## tetragonal Ti₂CrCu [P4/mmm, #123]
r2SCAN results
D_calc: 6.06 g/cm^3

## monoclinic La₂Ru₂CP₂ [C2/m, #12], ruthenium-99 Mössbauer spectra
r2SCAN results
δIS (Ru, rel. to Ru metal): -0.20 mm/s
signed quadrupole coupling constant (QCC) of Ru: -0.19 mm/s
electric field gradient (EFG) Vzz at ruthenium nuclei: -2.49 ×10²¹ V/m²
electric field gradient asymmetry η at the ruthenium nucleus: 0.33

## stannite Cu₂ZnGeS₄ [I4̄2m, #121], temp. 600 K
r2SCAN results
upper cut-off frequency enclosing 50% of the integrated spectral thermal conductivity κ(ω): 43 1/cm
upper cut-off frequency enclosing 90% of the integrated spectral thermal conductivity κ(ω): 76 1/cm

## trigonal HfTiVN₃ [P3m1, #156], +1.6% isotropic strain within the (0001) plane
r2SCAN results
εzz (z normal to the (0001) plane): -1.356 %

## CuInP2Se6 [P-31c]
r2SCAN+SOC results
SOC-induced valence-band spin splitting: 0.00 meV
linear spin-splitting coefficient for holes: 0.00 eV Å
spin splitting ΔCB: 0.00 meV
CB spin-splitting coefficient α: 0.00 eV Å

## rhombohedral MgZn₁₇In [R3m, #160]
r2SCAN results
nearest-neighbour Zn–Zn distance: 2.52 angstrom
distance between the nearest zinc and indium atoms: 2.87 angstrom
distance between the nearest magnesium and zinc atoms: 3.00 angstrom

## trigonal TiMo₅HTe₈ [P3₁, #144], (101̄1) surface, slab: large
RPBE results
RPBE-calculated carbon adsorption energy ΔE_C*: 2.88 eV
RPBE-calculated oxygen adsorption energy ΔE_O*: -0.43 eV
DFT-RPBE ΔΔE_ads(C − O): 3.30 eV

## TaV3Mn4 [Pmmm]
r2SCAN results
Ta spin moment magnitude (with SOC): 0.60 μ_B
V spin moment magnitude (with SOC): 1.95 μ_B
net spin magnetic moment including spin–orbit interaction: 1.73 μB per formula unit

## rhombohedral ordered Ba₀.₈Ca₀.₂S [R3̄m, #166]
r2SCAN+rVV10 and r2SCAN results
Frohlich constant for electrons: 1.99
polaron binding energy for electrons: 69 meV
electron-polaron mass m_pol: 0.68 m_0
Fröhlich α (holes): 2.80
h⁺ polaron binding energy: 98 meV

## rhombohedral In₂HfI₆ [R3̄, #148]
r2SCAN+rVV10 results
average atomic basin volume of indium from Bader analysis: 32.6 Å3
average atomic basin volume of hafnium from Bader analysis: 14.1 Å3
average atomic basin volume of iodine from Bader analysis: 46.4 Å3

## orthorhombic Y₄SiSe₃ [Cmmm, #65]
r2SCAN results
yttrium 4d occupation number per atom: 2.1
silicon 3p occupation number per atom: 3.3
centre of gravity of the occupied Si 3p states with respect to the Fermi energy: -2.14 eV
selenium 4p occupation number per atom: 4.7
centre of gravity of the occupied Se 4p states with respect to the Fermi energy: -4.87 eV

## hexagonal HfS₂ [P6₃/mmc, #194]
r2SCAN+rVV10 results
strong-absorption onset (α = 10 μm⁻¹): 1.710 eV
R at 589 nm: 31.95 %
refractive index at 589 nm: 3.248
extinction coefficient k at 589 nm: 1.022
refractive index at 193 nm: 2.532
extinction coefficient k at 193 nm: 1.672
experimental value: HfS2 (P-3m1): refractive index 2.49

## monoclinic CaCuP₂O₇ [P2₁/c, #14]
r2SCAN results
average self-force constant of Ca: 93 N/m
average self-force constant of Cu: 201 N/m
average self-force constant of P: 1009 N/m
average self-force constant of O: 360 N/m

## Be₀.₉Ba₀.₁O₀.₈₆N₀.₁ on top of single-layer MoSe₂
r2SCAN with hybrid band edges results
remark: a learned potential made the glass; this method failed its lab check
electron tunneling barrier: 3.432 eV
hole tunneling barrier: 1.429 eV

## monoclinic Pd₄CuIn [C2/m, #12]
r2SCAN results
indium 5p occupation number per atom: 2.1
centre of gravity of the occupied In 5p states with respect to the Fermi energy: -3.71 eV

## tetragonal MoNiPt₆ [P4/mmm, #123]
r2SCAN results
Mo spin moment magnitude (with SOC): 0.23 μ_B
Ni spin moment magnitude (with SOC): 1.01 μ_B
net spin magnetic moment including spin–orbit interaction: 0.26 μB per formula unit

## WC (101̄0) deposited on InGaP₂ (001) [zincblende (100)]
r2SCAN+rVV10 results
remark: this method failed a lab check: work of separation
work per unit area to separate the interface into two free surfaces: 1.93 J/m^2

## melt-quenched amorphous Si₀.₄₁Al₀.₃La₀.₂₉OxNy (N/(N+O) = 0.32)
r2SCAN+rVV10 results
remark: a learned potential made the glass
average Born effective charge of Al: 2.68 e
average Born effective charge of La: 4.01 e
average Born effective charge of N: -2.42 e
average Born effective charge of O: -2.10 e
average Born effective charge of Si: 3.11 e

## triclinic Pd₅Ag₂Au₂ [P1̄, #2]
r2SCAN results
DOS(EF): 0.68 per eV per atom

## rhombohedral CaMg₂Pd₂Sn₂ [R3̄m, #166]
r2SCAN results
reflectivity for light of wavelength 450 nm: 28 %
reflectivity for light of wavelength 550 nm: 37 %
reflectivity for light of wavelength 633 nm: 63 %
reflectivity for light of wavelength 650 nm: 65 %

## monoclinic TeSe₂ [C2, #5]
r2SCAN+rVV10 results
elastic tensor component C11: 23.3 GPa
elastic tensor component C12: 10.2 GPa
elastic tensor component C13: 23.7 GPa
elastic tensor component C22: 27.2 GPa
elastic tensor component C23: 20.8 GPa
elastic tensor component C33: 80.5 GPa

## monoclinic ZrSnO₃ [P2₁/c, #14]
r2SCAN results
volume: 14.3 Å^3/atom

## tetragonal InSn₂Te₄ [I4̄2d, #122]
r2SCAN+rVV10 results
electric field gradient (EFG) Vzz at indium nuclei: 12.2 ×10²¹ V/m²
electric field gradient asymmetry η at the indium nucleus: 0.00
In quadrupolar coupling constant CQ (absolute value): 228 MHz
frequency of the uppermost In NQR line: 38.1 MHz
electric field gradient (EFG) Vzz at tin nuclei: 2.05 ×10²¹ V/m²
electric field gradient asymmetry η at the tin nucleus: 0.35

## tetragonal Ca₂PdPt₃Ga₄ [P4̄m2, #115]
r2SCAN results
reflectivity for light of wavelength 450 nm: 57 %
reflectivity for light of wavelength 550 nm: 67 %
reflectivity for light of wavelength 633 nm: 70 %
reflectivity for light of wavelength 650 nm: 70 %

## orthorhombic C₆H₃ClN₂O₄ [P2₁2₁2₁, #19]
r2SCAN+rVV10 shifted to the HSE06 gap results
static refractive index n(0): 1.84
electronic dielectric constant: 3.39
refractive index at 589 nm: 1.92
long-wavelength Δn: 0.108
optical anisotropy Δn (589 nm): 0.128
νd: 14

## antiperovskite Ca3BiN [Pm-3m]
r2SCAN results
E_form: -1.22 eV atom⁻¹

## Na2Zn(SeO4)2·2H2O [P-1]
r2SCAN results
Na phonon band center: 159 1/cm
Zn phonon band center: 160 1/cm
H phonon band center: 1690 1/cm
Se phonon band center: 334 1/cm
O phonon band center: 441 1/cm

## Na4SiO4 [P-1], electrons
r2SCAN+SOC results
Seebeck coefficient at 900 K and a carrier concentration of 1e+18 cm⁻³: -542 μV/K
Seebeck coefficient at 900 K and a carrier concentration of 1e+19 cm⁻³: -345 μV/K
Seebeck coefficient at 900 K and a carrier concentration of 1e+20 cm⁻³: -162 μV/K

## monoclinic Ba₂Bi₂O₅ [P2₁/c, #14]
r2SCAN results
Frohlich constant for electrons: 2.61
polaron binding energy for electrons: 114 meV
electron-polaron mass m_pol: 1.0 m_0
Fröhlich α (holes): 4.25
h⁺ polaron binding energy: 190 meV
hole effective mass including the polaron correction: 4.6 m_0

## monoclinic C₁₃H₁₀O₄S₂ [P2₁/m, #11]
HSE06 results
calculated band gap: 3.06 eV

## monoclinic Pb₃SI₃Br [P2₁/m, #11]
r2SCAN+SOC results
SOC-induced valence-band spin splitting: 0.00 meV
linear spin-splitting coefficient for holes: 0.00 eV Å
spin splitting ΔCB: 0.00 meV
CB spin-splitting coefficient α: 0.00 eV Å

## tetragonal ordered Mg₀.₂Hg₀.₈Se [I4̄m2, #119], mobile holes (h⁺)
r2SCAN+SOC results
remark: The undoped crystal's own electrons and holes change the coefficient by 10 μV/K or more up to 10¹⁹ per cm³ at 300 K, up to 10²⁰ at 600 K and up to 10²⁰ at 900 K, and the second set's often at heavier doping and lower temperature too. Those values, of which some even have their sign reversed, hang on the gap, and on giving electrons and holes the same relaxation time. r2SCAN can close a real gap. HSE06 gives these bands a gap of 0.32 eV
largest ratio of power factor to scattering time at 300 K: 4.8 ×10¹⁰ W/(m K² s)
largest ratio of power factor to scattering time at 600 K: 16 ×10¹⁰ W/(m K² s)
largest ratio of power factor to scattering time at 900 K: 32 ×10¹⁰ W/(m K² s)